DFT results

At the PET-MAD-S 1.6 (machine-learned potential) level, BaPbCr2O8 in I-4 shows a unit cell volume of 355.8 Å³, a number of atoms in the cell of 24 and a volume per atom of 14.82 Å³.
At the PBEsol level, Pd4PtNi5 in C2/m shows a unit cell volume of 253.3 Å³ and a number of formula units Z of 2.
At the r2SCAN+rVV10 level, K8SrTe6 in I-42m shows a volume of the unit cell (Z = 2) of 1118 Å³.
According to PBEsol, ScCu2GaO4 in P-3m1 has a volume of the conventional unit cell of 94.32 Å³, a number of atoms in the cell of 8 and a volume per atom of 11.79 Å³.